MACE-MPA-0+D3(BJ) (machine-learned potential) gives LiNbOsPb (space group F-43m, #216) a frequency of the lowest Γ-point optical mode (negative values denote imaginary frequencies) of 142.9 cm⁻¹.

DFT-PBEsol predicts that Zr2Se (space group P63/mmc, #194) has a frequency of the lowest Γ-point optical mode (negative values denote imaginary frequencies) of 78.57 cm⁻¹.

AM05 predicts that Au2TiF6 (space group P-31m, #162) has a frequency of the lowest Γ-point optical mode (negative values denote imaginary frequencies) of 14.91 cm⁻¹.

DFT-r2SCAN gives MoB3 (space group R-3m, #166) (biaxial ε∥ = +0.8%, (0001) plane) a frequency of the lowest Γ-point optical mode (negative values denote imaginary frequencies) of 246.7 cm⁻¹.

DFT-r2SCAN gives ZrCoNiZn (space group F-43m, #216) (uniaxial strain ε = +1% along [111]) a frequency of the lowest Γ-point optical mode (negative values denote imaginary frequencies) of 156.4 cm⁻¹.

PET-OMat-S (machine-learned potential) predicts that TaWV4 (space group Cmmm) has a frequency of the lowest Γ-point optical mode (negative values denote imaginary frequencies) of 120.6 cm⁻¹.

DFT-r2SCAN predicts that K2NiF4-type Ba2RuO4 (space group I4/mmm) has a frequency of the lowest Γ-point optical mode (negative values denote imaginary frequencies) of 96.94 cm⁻¹.

HSE06+D3(BJ) gives SnPtS2Se2 (space group C2/m) a frequency of the lowest Γ-point optical mode (negative values denote imaginary frequencies) of 87.25 cm⁻¹.

DFT-r2SCAN gives MgCd5Se6 (space group P3m1, #156) a frequency of the lowest Γ-point optical mode (negative values denote imaginary frequencies) of 22.10 cm⁻¹, a direction-averaged lattice contribution to the thermal conductivity at 300 K of 5.808 W/mK, a κph(300 K) perpendicular to the c axis of 6.439 W/mK and a κl,avg (300 K, no isotope scattering) of 5.949 W/mK.

PET-OMat-S (machine-learned potential) gives TaRhRuCu (space group F-43m, #216) a frequency of the lowest Γ-point optical mode (negative values denote imaginary frequencies) of 136.4 cm⁻¹.

DFT-PBEsol predicts that SrS3 (space group Aea2) (on the lattice of BaS3) has a frequency of the lowest Γ-point optical mode (negative values denote imaginary frequencies) of 22.95 cm⁻¹.

DFT-HSE06 predicts that SrTiPt2Ga (space group I-4m2, #119) (biaxial ε∥ = -1.5%, (001) plane) has a frequency of the lowest Γ-point optical mode (negative values denote imaginary frequencies) of 92.74 cm⁻¹.

DFT-PBEsol predicts that HgCd2SSe2 (space group P3m1, #156) has a frequency of the lowest Γ-point optical mode (negative values denote imaginary frequencies) of 23.82 cm⁻¹.

DFT-r2SCAN gives ordered ZnTe0.75Se0.25 (space group Amm2, #38) a frequency of the lowest Γ-point optical mode (negative values denote imaginary frequencies) of 13.35 cm⁻¹, a mean clamped-ion dielectric constant of 7.071 and a long-wavelength index of refraction (isotropic average) of 2.659.

DFT-r2SCAN gives Co4Rh (space group I4/m, #87) (biaxial ε∥ = -1%, (001) plane) a frequency of the lowest Γ-point optical mode (negative values denote imaginary frequencies) of 175.4 cm⁻¹.

DFT-r2SCAN predicts that Pt2IBr3 (space group P1) (-3% biaxial strain in the (001) plane) has a frequency of the lowest Γ-point optical mode (negative values denote imaginary frequencies) of 32.87 cm⁻¹, a mean clamped-ion dielectric constant of 6.439 and a long-wavelength index of refraction (isotropic average) of 2.538.

MACE-MPA-0 (machine-learned potential) gives Mg3TaN3 (space group Cmcm, #63) (biaxial ε∥ = +2%, (100) plane) a frequency of the lowest Γ-point optical mode (negative values denote imaginary frequencies) of 24.84 cm⁻¹.

SevenNet-l3i5+D3(BJ) (machine-learned potential) predicts that γ-GaSe (space group R3m, #160) (under uniaxial strain of +2% in the [1-100] direction, other dimensions fixed) has a frequency of the lowest Γ-point optical mode (negative values denote imaginary frequencies) of 45.90 cm⁻¹.

PET-MAD-S 1.6 (machine-learned potential) predicts that In3GaP2As2 (space group Amm2, #38) ([100], [010] shear strain component = +1.12%) has a frequency of the lowest Γ-point optical mode (negative values denote imaginary frequencies) of 47.28 cm⁻¹.

rVV10 predicts that TlBr2I (space group C2/m, #12) has a frequency of the lowest Γ-point optical mode (negative values denote imaginary frequencies) of 21.96 cm⁻¹.

MACE-MPA-0 (machine-learned potential) gives Pb5Si3 (space group Pm, #6) a frequency of the lowest Γ-point optical mode (negative values denote imaginary frequencies) of 25.35 cm⁻¹.

DFT-r2SCAN gives In5AlAs6 (space group P3m1, #156) (under uniaxial strain of -2.25% in the [1-100] direction, other dimensions fixed) a frequency of the lowest Γ-point optical mode (negative values denote imaginary frequencies) of 28.77 cm⁻¹.

DFT-r2SCAN gives Sn7C (space group Pmm2, #25) (uniaxial strain ε = -0.75% along [001]) a frequency of the lowest Γ-point optical mode (negative values denote imaginary frequencies) of 36.94 cm⁻¹.

DFT-PBEsol gives Ga4AlN2As3 (space group R3m, #160) a frequency of the lowest Γ-point optical mode (negative values denote imaginary frequencies) of 44.92 cm⁻¹.